When trigonal ordered Sn$_{0.25}$Si$_{0.75}$ [No. 156] (under biaxial strain of -1.6% in the (0001) plane) is calculated with GFN1-xTB (tight binding), the energy relative to the unstrained cell is 5.749 meV/atom and the mean in-plane stress, positive in tension is -2.337 GPa.
We ran SevenNet-0 (machine-learned potential) on antifluorite rubidium sulphide [No. 225] (under biaxial strain of -0.8% in the (001) plane) and found that its energy relative to the unstrained cell is 0.489 meV/atom and its mean in-plane stress, positive in tension is -0.244 GPa.
We ran DFT-PBEsol on NaCl-type strontium sulphide (under biaxial strain of +1.5% in the (111) plane) and found that its energy relative to the unstrained cell is 3.385 meV/atom and its mean in-plane stress, positive in tension is 1.366 GPa.
We ran PET-OMAD-S (machine-learned potential) on gamma-titanium monoaluminide (under biaxial strain of +1.5% in the (001) plane) and found that its energy relative to the unstrained cell is 2.799 meV/atom and its mean in-plane stress, positive in tension is 1.800 GPa.